Compound; Space group; System; Theory; Remark; Resistivity at 300 K [μΩ cm]
tetragonal NbMo7; P4/mmm, No. 123; -; DFT-r2SCAN; -; 6.8
hexagonal Ti6AlSb2; P-62m, No. 189; -; DFT-PBEsol; doubtful; 58.4
hexagonal TiNi2Ge; P63/mmc, No. 194; -; DFT-PBEsol; -; 36.8
rhombohedral Ti3Mo3PdAl; R3, No. 146; -; DFT-PBEsol; doubtful; 196.9
tetragonal SrTiPd2Al; I-4m2, No. 119; -; DFT-PBEsol; -; 107.9
InNi2Ga; P4/mmm; -; DFT-PBEsol; -; 10.3
tetragonal CaRuAsF; P4/nmm, No. 129; -; DFT-r2SCAN; -; 29.0
orthorhombic HoNi5B2; Immm, No. 71; -; DFT-r2SCAN; -; 16.3
tetragonal Pt2CdCu; P4mm, No. 99; same cell size and shape as Pt2AuCu; DFT-PBEsol; doubtful; 5.4
orthorhombic Y3GaSi3; Imm2, No. 44; -; DFT-r2SCAN; -; 32.0
TiZrTa2N4; Pmm2; -; DFT-r2SCAN; -; 30.9
Sc3Ru2Cu; P4/mmm; on the lattice of Ti3Ru2Cu; DFT-PBEsol; -; 7.6
tetragonal La4SnTe3; I4/mmm, No. 139; -; DFT-r2SCAN; -; 28.4
tetragonal FePd8; I4/mmm, No. 139; -; DFT-PBEsol; -; 6.0
cubic YAg; Pm-3m, No. 221; -; DFT-PBEsol; doubtful: two programs disagree under PBEsol; 17.4